First-principles data

Sr-Ga-Sn compound SrGa2Sn3 in Pmc21 | r2SCAN | density 5.83 g/cm³ | energy above competing phases -18 meV/atom | cohesive energy 3.24 eV/atom
Mn-Rh-Al compound Mn3RhAl4 in P2/m | r2SCAN | resistivity times mean free path along worst axis 24.7 ×10⁻¹⁶ Ω m²
VH2(110) (Fm-3m) deposited on Pb2OClF(001) (Cmme) | r2SCAN+rVV10 | shortest distance across 1.97 Å | interface dipole -0.31 eV
potassium selenate tellurate (K2(H6TeO6)(SeO4)) in C2/c | r2SCAN | gap slope with pressure 61.3 meV/GPa | calculated gap slope with log volume -1.59 eV | calculated least direct gap slope with log volume -2.38 eV | hydrostatic bulk modulus 25.9 GPa
orthorhombic MnFeP | r2SCAN | shear modulus 109 GPa | Young's modulus 273 GPa
hexagonal InGaO3 in P63/mmc, at the r2SCAN geometry | G0W0@HSE06 | calculated least direct gap 4.48 eV; vs measured: InGaO3 (β-Ga2O3 type, C2/m): band gap = 3.3 eV (approximate)
RbAlO2 in Fd-3m, (111) surface | r2SCAN+rVV10 (remark: from the mean of two faces 0.8 eV apart; the crystal distorts in a learned potential) | surface semilocal ionisation energy 4.81 eV | surface semilocal electron affinity 0.58 eV
Mn1 P1 Se4 in C2/m | r2SCAN+rVV10 | volume 21.3 Å³/atom
CaPb4Te5 (calcium lead telluride) in I4/m | r2SCAN+rVV10 | volume 33.9 Å³/atom
breathing pyrochlore CuGaCr4S8 | r2SCAN | electrons per atom (filled shells, Cu 3d) 9.7 | band centre from the valence band top (filled shells, Cu 3d) -1.56 eV | electrons per atom (filled shells, Ga 4s) 1.0 | band centre from the valence band top (filled shells, Ga 4s) -8.55 eV | electrons per atom (filled shells, Ga 4p) 1.6 | electrons per atom (filled shells, Cr 3d) 4.7
Ta2Mn3Ge (tantalum manganese germanide) in P63/mmc | r2SCAN | quadrupole coupling size (Mn) 29.4 MHz | highest NQR line (Mn) 7.94 MHz | field gradient Vzz (Ge) -8.75 ×10²¹ V/m² | field gradient's asymmetry (Ge) 0.00 | quadrupole coupling size (Ge) 41.5 MHz | highest NQR line (Ge) 6.91 MHz
Sc4RuPd2Zn in C2/m | HSE06 | volume 17.7 Å³/atom
Ga2 Ge1 Se4 in Cccm | r2SCAN | electron mass (along c) 0.33 m_e | electron mass (along b) 0.38 m_e | electron mass (along a) 0.50 m_e
Tl2CuAsO4 in P21 | r2SCAN+SOC | valence spin splitting 8 meV | valence spin splitting coefficient α 0.05 eV Å | conduction spin splitting 20 meV
Ba1 Nb1 O6 Sb1 in Cm | HSE06 | calculated band gap 4.66 eV
Rb2SrU2O7 (rubidium strontium uranium oxide) in I4/mmm | r2SCAN+U | sizes of spin moments (with spin-orbit coupling, U) 0.80 μB